DFT results

With r2SCAN, we obtain for a La3Sn7 contact to GaAs(100) an interfacial energy of -0.10 J m⁻².